Formula & Space group & Theory & Result \\
\hline
ZrMnSi (zirconium manganese silicide) & P$\bar{6}$2m & r2SCAN & zirconium 4d density of states at the Fermi energy per eV per zirconium atom 0.52; manganese 3d density of states at the Fermi energy per eV per manganese atom 0.39; silicon 3p density of states at the Fermi energy per eV per silicon atom 0.22 \\
LaAsS & I4/mmm & r2SCAN & lanthanum 5d density of states at the Fermi energy per eV per lanthanum atom 0.016; lanthanum 4f density of states at the Fermi energy per eV per lanthanum atom 0.011; arsenic 4s density of states at the Fermi energy per eV per arsenic atom 0.020; arsenic 4p density of states at the Fermi energy per eV per arsenic atom 0.20; sulfur 3p density of states at the Fermi energy per eV per sulfur atom 0.009 \\
VMoB$_{3}$ (vanadium molybdenum boride) & Cmcm & r2SCAN & vanadium 3d density of states at the Fermi energy per eV per vanadium atom 0.72; molybdenum 4d density of states at the Fermi energy per eV per molybdenum atom 0.68; boron 2p density of states at the Fermi energy per eV per boron atom 0.083 \\
Zr$_{2}$AlGe (zirconium aluminum germanide) & P2$_{1}$/m & r2SCAN & zirconium 4d density of states at the Fermi energy per eV per zirconium atom 0.76; aluminum 3p density of states at the Fermi energy per eV per aluminum atom 0.11; germanium 4s density of states at the Fermi energy per eV per germanium atom 0.004; germanium 4p density of states at the Fermi energy per eV per germanium atom 0.058 \\
ordered Sr$_{0.5}$Ca$_{0.5}$Si & Amm2 & r2SCAN & strontium 4d density of states at the Fermi energy per eV per strontium atom 0.45; calcium 3d density of states at the Fermi energy per eV per calcium atom 0.30; silicon 3p density of states at the Fermi energy per eV per silicon atom 0.16 \\
Sc$_{2}$Ir$_{5}$B$_{4}$ (scandium iridium boride) & Fmmm & r2SCAN & scandium 3d density of states at the Fermi energy per eV per scandium atom 0.73; iridium 5d density of states at the Fermi energy per eV per iridium atom 0.19; boron 2p density of states at the Fermi energy per eV per boron atom 0.11 \\
ordered Zr$_{1.5}$Ti$_{0.5}$Pd & Cmmm & r2SCAN & zirconium 4d density of states at the Fermi energy per eV per zirconium atom 0.93; titanium 3d density of states at the Fermi energy per eV per titanium atom 0.62; palladium 4d density of states at the Fermi energy per eV per palladium atom 0.25 \\
intermetallic Sr$_{2}$CaAg$_{9}$ & R$\bar{3}$m & r2SCAN & strontium 4d density of states at the Fermi energy per eV per strontium atom 0.72; calcium 3d density of states at the Fermi energy per eV per calcium atom 0.31; silver 4d density of states at the Fermi energy per eV per silver atom 0.040 \\
Ca$_{3}$Ir$_{2}$Si$_{3}$ (calcium iridium silicide) & Pnma & r2SCAN & calcium 3d density of states at the Fermi energy per eV per calcium atom 0.40; iridium 5d density of states at the Fermi energy per eV per iridium atom 0.48; silicon 3p density of states at the Fermi energy per eV per silicon atom 0.53 \\
Co$_{3}$AuSi$_{6}$ (cobalt gold silicide) & R$\bar{3}$m & r2SCAN & cobalt 3d density of states at the Fermi energy per eV per cobalt atom 0.54; gold 5d density of states at the Fermi energy per eV per gold atom 0.11; silicon 3p density of states at the Fermi energy per eV per silicon atom 0.28 \\
intermetallic La$_{2}$Mg$_{3}$Ni$_{2}$Zn & Cm & r2SCAN & lanthanum 5d density of states at the Fermi energy per eV per lanthanum atom 0.96; lanthanum 4f density of states at the Fermi energy per eV per lanthanum atom 0.10; nickel 3d density of states at the Fermi energy per eV per nickel atom 0.36; zinc 3d density of states at the Fermi energy per eV per zinc atom 0.008 \\
Sr$_{3}$Rh$_{6}$As$_{5}$ (strontium rhodium arsenide) & Pmmn & r2SCAN & strontium 4d density of states at the Fermi energy per eV per strontium atom 0.24; rhodium 4d density of states at the Fermi energy per eV per rhodium atom 0.54; arsenic 4s density of states at the Fermi energy per eV per arsenic atom 0.018; arsenic 4p density of states at the Fermi energy per eV per arsenic atom 0.27 \\
intermetallic Ti$_{2}$MoIn & P4/mmm & r2SCAN & titanium 3d density of states at the Fermi energy per eV per titanium atom 0.85; molybdenum 4d density of states at the Fermi energy per eV per molybdenum atom 0.45; indium 5s density of states at the Fermi energy per eV per indium atom 0.009; indium 5p density of states at the Fermi energy per eV per indium atom 0.30 \\
ScRh$_{2}$Ge (scandium rhodium germanide) & P4/mmm & r2SCAN & scandium 3d density of states at the Fermi energy per eV per scandium atom 0.23; rhodium 4d density of states at the Fermi energy per eV per rhodium atom 0.30; germanium 4s density of states at the Fermi energy per eV per germanium atom 0.10; germanium 4p density of states at the Fermi energy per eV per germanium atom 0.18 \\
Ca$_{2}$S (calcium sulfide) & R$\bar{3}$m & r²SCAN+rVV10 & calcium 3d density of states at the Fermi energy per eV per calcium atom 0.42; sulfur 3p density of states at the Fermi energy per eV per sulfur atom 0.011 \\
ZrFeIn5 & P4/mmm & r2SCAN & zirconium 4d density of states at the Fermi energy per eV per zirconium atom 0.73; iron 3d density of states at the Fermi energy per eV per iron atom 0.82; indium 5s density of states at the Fermi energy per eV per indium atom 0.039; indium 5p density of states at the Fermi energy per eV per indium atom 0.20 \\
intermetallic Hf$_{5}$CoSn$_{3}$ & P6$_{3}$/mcm & r2SCAN & hafnium 5d density of states at the Fermi energy per eV per hafnium atom 0.88; cobalt 3d density of states at the Fermi energy per eV per cobalt atom 0.74; tin 5s density of states at the Fermi energy per eV per tin atom 0.013; tin 5p density of states at the Fermi energy per eV per tin atom 0.14 \\
intermetallic V$_{3}$MnFe & C2/m & r2SCAN & vanadium 3d density of states at the Fermi energy per eV per vanadium atom 0.84; manganese 3d density of states at the Fermi energy per eV per manganese atom 0.53; iron 3d density of states at the Fermi energy per eV per iron atom 0.59 \\
intermetallic LaZn$_{2}$ & P$\bar{6}$2m & r2SCAN & lanthanum 5d density of states at the Fermi energy per eV per lanthanum atom 1.03; lanthanum 4f density of states at the Fermi energy per eV per lanthanum atom 0.10; zinc 3d density of states at the Fermi energy per eV per zinc atom 0.009 \\
ReOBr4 & I4/m & r²SCAN+rVV10 & rhenium 5d density of states at the Fermi energy per eV per rhenium atom 0.78; oxygen 2p density of states at the Fermi energy per eV per oxygen atom 0.033; bromine 4p density of states at the Fermi energy per eV per bromine atom 0.32 \\
Zr$_{4}$SnN$_{2}$S & P$\bar{6}$m2 & r2SCAN & zirconium 4d density of states at the Fermi energy per eV per zirconium atom 0.84; tin 5s density of states at the Fermi energy per eV per tin atom 0.030; tin 5p density of states at the Fermi energy per eV per tin atom 0.25; nitrogen 2p density of states at the Fermi energy per eV per nitrogen atom 0.084; sulfur 3p density of states at the Fermi energy per eV per sulfur atom 0.067 \\
intermetallic Sc$_{2}$Ni$_{2}$Ga & Cmmm & r2SCAN & scandium 3d density of states at the Fermi energy per eV per scandium atom 0.54; nickel 3d density of states at the Fermi energy per eV per nickel atom 0.41; gallium 4s density of states at the Fermi energy per eV per gallium atom 0.033; gallium 4p density of states at the Fermi energy per eV per gallium atom 0.43 \\
Na$_{2}$Pd$_{3}$Si (sodium palladium silicide) & R$\bar{3}$m & r2SCAN & palladium 4d density of states at the Fermi energy per eV per palladium atom 0.27; silicon 3p density of states at the Fermi energy per eV per silicon atom 0.81 \\
intermetallic TiMnFe$_{2}$ & P4/mmm & r2SCAN & titanium 3d density of states at the Fermi energy per eV per titanium atom 0.46; manganese 3d density of states at the Fermi energy per eV per manganese atom 0.69; iron 3d density of states at the Fermi energy per eV per iron atom 1.05 \\